DFT results

[r²SCAN] phase Egg (AlSiO3(OH)), T = 600 K: cubic forces at classical thermal displacements percent of harmonic = 15, four phonon percent of heat carrying phonons scattering = 15, tunnelling percent of conductivity = 20
[r²SCAN] CaBiO3 (R3), at 600 K: cubic forces at classical thermal displacements percent of harmonic = 24, four phonon percent of heat carrying phonons scattering = 14, tunnelling percent of conductivity = 28
[r²SCAN+U] Zn2CoO4 (P4122), T = 300 K: cubic forces at classical thermal displacements percent of harmonic = 16, four phonon percent of heat carrying phonons scattering = 5, tunnelling percent of conductivity = 4
[r²SCAN] Zn2GeSiN4 (I-4), T = 600 K: cubic forces at classical thermal displacements percent of harmonic = 18, four phonon percent of heat carrying phonons scattering = 8, tunnelling percent of conductivity = 1